Computed values

MoRh2Pt (Ama2, no. 40) / r2SCAN / mean Bader basin volume (Mo) 12.4 Å³ / mean Bader basin volume (Rh) 14.4 Å³ / mean Bader basin volume (Pt) 16.4 Å³
3C-silicon carbide / PBEsol / computed band gap 1.2 eV; vs measured: band gap 2.36 eV (3C, 298 K)